Calculated properties

Q: What does r2SCAN+rVV10 give for RbMgI₃ (space group No. 62)?
A: The mean phonon frequency ⟨ω⟩ for Rb atoms is 67 1/cm, the mean phonon frequency ⟨ω⟩ for Mg atoms is 185 1/cm and the mean phonon frequency ⟨ω⟩ for I atoms is 72 1/cm.

Task: estimate the r2SCAN result for trogtalite (CoSe₂).
Answer: mean phonon frequency ⟨ω⟩ for Co atoms 195 1/cm and mean phonon frequency ⟨ω⟩ for Se atoms 168 1/cm

Task: estimate the r2SCAN result for Gd4Zr3O12 (space group P-1).
Answer: mean phonon frequency ⟨ω⟩ for Gd atoms 142 1/cm, mean phonon frequency ⟨ω⟩ for Zr atoms 219 1/cm and mean phonon frequency ⟨ω⟩ for O atoms 412 1/cm

Q: What does r2SCAN give for SrGd₂O₄ (space group No. 62)?
A: The mean phonon frequency ⟨ω⟩ for Sr atoms is 134 1/cm, the mean phonon frequency ⟨ω⟩ for Gd atoms is 140 1/cm and the mean phonon frequency ⟨ω⟩ for O atoms is 354 1/cm.

Task: estimate the r2SCAN result for Ag₆CrSiO₈ (space group No. 141).
Answer: mean phonon frequency ⟨ω⟩ for Ag atoms 98 1/cm, mean phonon frequency ⟨ω⟩ for Cr atoms 427 1/cm, mean phonon frequency ⟨ω⟩ for Si atoms 538 1/cm and mean phonon frequency ⟨ω⟩ for O atoms 434 1/cm

Q: What does r2SCAN+U give for alpha-NaFeO₂?
A: The mean phonon frequency ⟨ω⟩ for Na atoms is 233 1/cm, the mean phonon frequency ⟨ω⟩ for Fe atoms is 242 1/cm and the mean phonon frequency ⟨ω⟩ for O atoms is 415 1/cm.

Task: estimate the r2SCAN+U result for SrBiMnFeO₆ (space group No. 146).
Answer: mean phonon frequency ⟨ω⟩ for Sr atoms 142 1/cm, mean phonon frequency ⟨ω⟩ for Bi atoms 93 1/cm, mean phonon frequency ⟨ω⟩ for Mn atoms 335 1/cm, mean phonon frequency ⟨ω⟩ for Fe atoms 251 1/cm and mean phonon frequency ⟨ω⟩ for O atoms 390 1/cm

Task: estimate the r2SCAN result for MnAl₂SeS₃ (space group No. 1).
Answer: mean phonon frequency ⟨ω⟩ for Mn atoms 160 1/cm, mean phonon frequency ⟨ω⟩ for Al atoms 325 1/cm, mean phonon frequency ⟨ω⟩ for Se atoms 149 1/cm and mean phonon frequency ⟨ω⟩ for S atoms 254 1/cm

Task: estimate the r2SCAN+rVV10 result for Bi₂MgSe₄ (space group No. 166).
Answer: mean phonon frequency ⟨ω⟩ for Bi atoms 77 1/cm, mean phonon frequency ⟨ω⟩ for Mg atoms 190 1/cm and mean phonon frequency ⟨ω⟩ for Se atoms 125 1/cm

Q: What does r2SCAN+rVV10 give for ZnRh₂Te₄ (space group No. 227)?
A: The mean phonon frequency ⟨ω⟩ for Zn atoms is 129 1/cm, the mean phonon frequency ⟨ω⟩ for Rh atoms is 179 1/cm and the mean phonon frequency ⟨ω⟩ for Te atoms is 134 1/cm.

Q: What does r2SCAN+rVV10 give for Sb₁₀Se₃ (space group No. 166)?
A: The mean phonon frequency ⟨ω⟩ for Sb atoms is 102 1/cm and the mean phonon frequency ⟨ω⟩ for Se atoms is 105 1/cm.

Task: estimate the r2SCAN result for Al6(BO3)5F3 (space group P63/m).
Answer: mean phonon frequency ⟨ω⟩ for Al atoms 436 1/cm, mean phonon frequency ⟨ω⟩ for B atoms 927 1/cm, mean phonon frequency ⟨ω⟩ for O atoms 580 1/cm and mean phonon frequency ⟨ω⟩ for F atoms 398 1/cm

Q: What does r2SCAN+U give for Ca₃Mn₂Si₃O₁₂ (space group No. 88)?
A: The mean phonon frequency ⟨ω⟩ for Ca atoms is 234 1/cm, the mean phonon frequency ⟨ω⟩ for Mn atoms is 282 1/cm, the mean phonon frequency ⟨ω⟩ for Si atoms is 567 1/cm and the mean phonon frequency ⟨ω⟩ for O atoms is 485 1/cm.

Task: estimate the r2SCAN+U result for Rb2CoF6 (space group Fm-3m).
Answer: mean phonon frequency ⟨ω⟩ for Rb atoms 81 1/cm, mean phonon frequency ⟨ω⟩ for Co atoms 384 1/cm and mean phonon frequency ⟨ω⟩ for F atoms 305 1/cm

Task: estimate the r2SCAN result for NdGa₂Al₂ (space group No. 139).
Answer: mean phonon frequency ⟨ω⟩ for Nd atoms 91 1/cm, mean phonon frequency ⟨ω⟩ for Ga atoms 153 1/cm and mean phonon frequency ⟨ω⟩ for Al atoms 232 1/cm

Task: estimate the r2SCAN result for AlB2-type ScB2 (space group P6/mmm).
Answer: mean phonon frequency ⟨ω⟩ for Sc atoms 280 1/cm and mean phonon frequency ⟨ω⟩ for B atoms 592 1/cm

Task: estimate the r2SCAN result for LaIn3 (space group Pm-3m).
Answer: mean phonon frequency ⟨ω⟩ for La atoms 113 1/cm and mean phonon frequency ⟨ω⟩ for In atoms 83 1/cm

Q: What does r2SCAN+U give for Mg₂Ni₂Ta₂O₉ (space group No. 165)?
A: The mean phonon frequency ⟨ω⟩ for Mg atoms is 331 1/cm, the mean phonon frequency ⟨ω⟩ for Ni atoms is 215 1/cm, the mean phonon frequency ⟨ω⟩ for Ta atoms is 181 1/cm and the mean phonon frequency ⟨ω⟩ for O atoms is 463 1/cm.

Task: estimate the r2SCAN+rVV10 result for C₈H₄K₂O₄ (space group No. 14).
Answer: mean phonon frequency ⟨ω⟩ for K atoms 136 1/cm, mean phonon frequency ⟨ω⟩ for H atoms 1652 1/cm, mean phonon frequency ⟨ω⟩ for C atoms 887 1/cm and mean phonon frequency ⟨ω⟩ for O atoms 477 1/cm

Q: What does r2SCAN give for NaCu(SO₄)F (space group No. 15)?
A: The mean phonon frequency ⟨ω⟩ for Na atoms is 149 1/cm, the mean phonon frequency ⟨ω⟩ for Cu atoms is 205 1/cm, the mean phonon frequency ⟨ω⟩ for S atoms is 673 1/cm, the mean phonon frequency ⟨ω⟩ for O atoms is 506 1/cm and the mean phonon frequency ⟨ω⟩ for F atoms is 324 1/cm.

Q: What does r2SCAN give for NdVO4 (space group I41/amd)?
A: The mean phonon frequency ⟨ω⟩ for Nd atoms is 142 1/cm, the mean phonon frequency ⟨ω⟩ for V atoms is 430 1/cm and the mean phonon frequency ⟨ω⟩ for O atoms is 425 1/cm.

Task: estimate the r2SCAN result for AgZn2AlO4 (space group I-42m).
Answer: mean phonon frequency ⟨ω⟩ for Ag atoms 84 1/cm, mean phonon frequency ⟨ω⟩ for Zn atoms 173 1/cm, mean phonon frequency ⟨ω⟩ for Al atoms 468 1/cm and mean phonon frequency ⟨ω⟩ for O atoms 457 1/cm

Task: estimate the r2SCAN+U result for Ba3CrSn2O9 (space group C2/m).
Answer: mean phonon frequency ⟨ω⟩ for Ba atoms 117 1/cm, mean phonon frequency ⟨ω⟩ for Cr atoms 292 1/cm, mean phonon frequency ⟨ω⟩ for Sn atoms 216 1/cm and mean phonon frequency ⟨ω⟩ for O atoms 378 1/cm

Task: estimate the r2SCAN+rVV10 result for RbEuSiS₄ (space group No. 19).
Answer: mean phonon frequency ⟨ω⟩ for Rb atoms 66 1/cm, mean phonon frequency ⟨ω⟩ for Eu atoms 97 1/cm, mean phonon frequency ⟨ω⟩ for Si atoms 384 1/cm and mean phonon frequency ⟨ω⟩ for S atoms 230 1/cm